DFT results

[revTPSS] tetragonal BaGaGeF (space group P4/nmm, No. 129): density of states N(E) averaged over approximately E_F ± 0.2 eV = 0.096 states/eV per atom
[r²SCAN] Zr3Zn4Se (space group I4/mcm): reflectance at a wavelength of 450 nm = 51 %, reflectance at a wavelength of 550 nm = 55 %, reflectance at a wavelength of 633 nm = 56 %, reflectance at a wavelength of 650 nm = 56 %
[HSE06] rhombohedral Mn2GaCr3O8 (space group R-3m, No. 166): calculated min. direct gap = 3.94 eV
[r²SCAN] Cu2BeGeS4 (space group I-42m), at 300 K: a-axis phonon thermal conductivity κ_ph = 9.5 W/(m K), lattice thermal conductivity along [010] = 9.5 W/(m K), c-axis phonon thermal conductivity k_ph = 8.6 W/(m K)